Computed values

Calculations on TlF (I41/amd) with r2SCAN yield a magnetic moment of 0.00 μB per formula unit. Calculations on BiCa$_{4}$LaO$_{12}$Ta$_{2}$ (R3, #146) with r2SCAN yield a magnetic moment of 0.00 μB per formula unit. Calculations on iron hafnium telluride (FeHfTe) (F$\bar{4}$3m, #216) with r2SCAN+rVV10 yield a magnetic moment of 0.00 μB per formula unit. With r2SCANh, we obtain for Ca$_{23}$O$_{48}$PoW$_{7}$Zr (P$\bar{1}$, #2) a magnetic moment of 0.00 μB per formula unit. With r2SCAN+rVV10, we obtain for Zr$_{2}$MnFeRu$_{4}$ intermetallic (I4/mmm, #139) (remark: another spin order may be lower) a magnetic moment of 7.67 μB per formula unit. With r2SCAN, we obtain for gold antimonide (AuSb$_{2}$) (Pa$\bar{3}$, #205) a magnetic moment of 0.00 μB per formula unit. Calculations on cubic double perovskite AgCs$_{2}$I$_{6}$Sb with r2SCAN+rVV10 yield a magnetic moment of 0.00 μB per formula unit. With r2SCAN, we obtain for titanium niobium sulfide (Ti$_{4}$NbS$_{8}$) (R$\bar{3}$m, #166) a magnetic moment of 0.45 μB per formula unit. Calculations on RbPF6 (R-3) with r2SCAN+rVV10 yield a magnetic moment of 0.00 μB per formula unit. With r2SCAN, we obtain for MnCu$_{6}$Sn intermetallic (Amm2, #38) a magnetic moment of 0.00 μB per formula unit. Calculations on BBi$_{3}$O$_{9}$Te (P6$_{3}$, #173) with r2SCAN yield a magnetic moment of 0.00 μB per formula unit. Calculations on Cr$_{2}$GeO$_{6}$ (P2$_{1}$, #4) with r2SCAN+U+rVV10 yield a magnetic moment of 4.00 μB per formula unit. Calculations on calcium gallium nitride (CaGaN) (P4/nmm, #129) with r2SCAN yield a magnetic moment of 0.00 μB per formula unit. Calculations on Fe3GeO4 (I-42m) with HSEsol (remark: not the ground state) yield a magnetic moment of 12.0 μB per formula unit. With HSEsol, we obtain for Ca2CdIn(OH)S4 (P-3m1) a magnetic moment of 0.00 μB per formula unit. With PBEsol+U, we obtain for potassium iron oxide (K$_{6}$Fe$_{2}$O$_{5}$) (Cm, #8) a magnetic moment of 0.00 μB per formula unit. Calculations on vanadium chromium sulfide (VCr$_{2}$S$_{6}$) (P$\bar{3}$1m, #162) with r2SCAN+rVV10 (remark: another spin order may be lower) yield a magnetic moment of 5.19 μB per formula unit. Calculations on sodium gold fluoride (NaAuF$_{4}$) (Pcca, #54) with r2SCAN yield a magnetic moment of 0.00 μB per formula unit. With r2SCANh, we obtain for lithium thallium oxide (Li$_{5}$TlO$_{3}$) (R3m, #160) a magnetic moment of 0.00 μB per formula unit. Calculations on tantalum beryllium boride (TaBeB) (P6$_{3}$/mmc, #194) with PBE yield a magnetic moment of 0.00 μB per formula unit. With r2SCAN, we obtain for iron boride (FeB) (I4$_{1}$/amd, #141) a magnetic moment of 2.13 μB per formula unit. With r2SCAN+rVV10, we obtain for titanium zirconium vanadium selenide (TiZrVSe$_{6}$) (R3, #146) (remark: another spin order may be lower) a magnetic moment of 1.15 μB per formula unit. With r2SCAN, we obtain for silver manganese sulfide (AgMnS$_{2}$) (P$\bar{1}$, #2) a magnetic moment of 0.00 μB per formula unit. Calculations on AsIn$_{4}$Sb$_{3}$ (P$\bar{4}$3m, #215) with r2SCAN+rVV10 yield a magnetic moment of 0.00 μB per formula unit.